Calculated properties

Task: estimate the r²SCAN+SOC result for Hf₂WGa₃ [R-3m].
Answer: unit cell volume (hexagonal axes, Z = 3) 305.9 Å³

Task: estimate the BEEF-vdW result for Rb3K3Hg3Te2Se [Imm2].
Answer: unit cell volume (24 atoms) 949.6 Å³ and volume per atom 39.57 Å³

Task: estimate the DFT (PBEsol) result for TiNb₂Mn₃ [P4/mmm].
Answer: unit cell volume (Z = 1) 80.94 Å³

Task: estimate the DFT-LDA result for Zr₃Ir₂AgAl₃ [P-62m].
Answer: unit cell volume (9 atoms) 153.5 Å³ and volume per atom 17.06 Å³

Q: What does r²SCAN+rVV10 give for CaBeAsH [P3m1]?
A: The unit cell volume is 57.60 Å³ and the number of formula units Z is 1.

Task: estimate the r²SCAN+rVV10 result for α-P₄S₅.
Answer: unit cell volume (18 atoms) 428.4 Å³

Q: What does r2SCAN meta-GGA give for NaAgAs2S4 [P1]?
A: The unit cell volume (Z = 1) is 179.8 Å³ and the volume per atom is 22.47 Å³.

Q: What does SevenNet-0 (machine-learned potential) give for ZrV [Pm-3m]?
A: The unit cell volume is 36.61 Å³, the number of formula units Z is 1 and the volume per atom is 18.31 Å³.

Q: What does mBEEF give for Ta₂TiNb₃ [R-3m]?
A: The unit cell volume (hexagonal axes, Z = 3) is 317.8 Å³.

Q: What does DFT (PBE) give for Ni₄GeSi₃ [Cmc2₁]?
A: The unit cell volume is 403.3 Å³ and the number of formula units Z is 4.

Task: estimate the r²SCAN+rVV10 result for Hf₄S₅ [Pmn2₁].
Answer: unit cell volume (18 atoms) 335.7 Å³

Task: estimate the DFT (PBE) result for Sr2MnSnO6 [P-3m1].
Answer: unit cell volume (Z = 1) 145.7 Å³